Computed values

MgInNpCl6 (P-31c)
functional: r2SCAN+rVV10
energy above hull (E_hull): 89 meV/atom
cohesive energy: 3.92 eV atom⁻¹
mass per unit volume: 3.64 g/cm³
formation energy per atom including spin-orbit coupling: -1.974 eV atom⁻¹

Cs3Cr2I9 (R-3c)
functional: r2SCAN+U+rVV10
energy above hull (E_hull): 16 meV/atom
mass per unit volume: 4.86 g/cm³
formation energy per atom including spin-orbit coupling: -1.094 eV atom⁻¹

Ac3Si2S8I (C2/c)
functional: r2SCAN+rVV10
energy above hull (E_hull): 0.0 meV/atom
cohesive energy: 5.23 eV atom⁻¹
mass per unit volume: 5.03 g/cm³
formation energy per atom including spin-orbit coupling: -1.849 eV atom⁻¹

Tl2CdSe4 (I-4)
functional: r2SCAN+rVV10
energy above hull (E_hull): 42 meV/atom
cohesive energy: 2.78 eV atom⁻¹
mass per unit volume: 6.78 g/cm³
formation energy per atom including spin-orbit coupling: -0.374 eV atom⁻¹

Ag2WTe4O12 (C2/c)
functional: DFT-r2SCAN
energy above hull (E_hull): 0.0 meV/atom
cohesive energy: 4.20 eV atom⁻¹
mass per unit volume: 6.51 g/cm³
formation energy per atom including spin-orbit coupling: -1.187 eV atom⁻¹

Sr3MgPdO6 (R-3c)
functional: DFT-r2SCAN
energy above hull (E_hull): 0.0 meV/atom
cohesive energy: 5.02 eV atom⁻¹
mass per unit volume: 5.51 g/cm³

C34H32N2O4 (P-1)
functional: r2SCAN+rVV10
energy above hull (E_hull): 135 meV/atom
cohesive energy: 5.14 eV atom⁻¹
mass per unit volume: 1.39 g/cm³

Fr3TiTe3 (C2/m)
functional: r2SCAN+rVV10
energy above hull (E_hull): 0.0 meV/atom
mass per unit volume: 5.63 g/cm³
formation energy per atom including spin-orbit coupling: -1.130 eV atom⁻¹

Bi2(AsO5)(OH) (Cm)
functional: DFT-r2SCAN
energy above hull (E_hull): 57 meV/atom
cohesive energy: 3.97 eV atom⁻¹
mass per unit volume: 7.71 g/cm³
formation energy per atom including spin-orbit coupling: -1.188 eV atom⁻¹
experiment: Bi2(AsO5)(OH) (atelestite (rhagite), P21/c): density = 6.8 g/cm³

CuMgO2 (I41/amd)
functional: r2SCAN+U
energy above hull (E_hull): 31 meV/atom
mass per unit volume: 5.15 g/cm³

calcium nitride fluoride (R-3m)
functional: DFT-r2SCAN
energy above hull (E_hull): 0.0 meV/atom
cohesive energy: 4.72 eV atom⁻¹
mass per unit volume: 3.07 g/cm³

K3Dy3US8 (R-3m)
functional: r2SCAN+rVV10
remark: 4f levels left out
energy above hull (E_hull): 16 meV/atom
mass per unit volume: 4.48 g/cm³
M_tot (excl. 4f): 0.00 μB per formula unit

La3MnGaSe7 (P63)
functional: r2SCAN+rVV10
energy above hull (E_hull): 0.0 meV/atom
cohesive energy: 4.98 eV atom⁻¹
mass per unit volume: 5.92 g/cm³

Li3Y2TiS6 (C2/m)
functional: DFT-r2SCAN
energy above hull (E_hull): 34 meV/atom
cohesive energy: 4.87 eV atom⁻¹
mass per unit volume: 3.17 g/cm³

C3HAg2N3O3 (C2/c)
functional: r2SCAN+rVV10
energy above hull (E_hull): 67 meV/atom
cohesive energy: 5.09 eV atom⁻¹
mass per unit volume: 4.36 g/cm³

RbLiSnTe2 (C2/m)
functional: r2SCAN+rVV10
energy above hull (E_hull): 27 meV/atom
cohesive energy: 3.04 eV atom⁻¹
mass per unit volume: 4.54 g/cm³
formation energy per atom including spin-orbit coupling: -0.848 eV atom⁻¹